Simulation summary

RuTeSe (P213); DFT (r2SCAN); lattice thermal conductivity in its best direction at 300 K by the Boltzmann equation in r2SCAN: 15.02 W/(m K)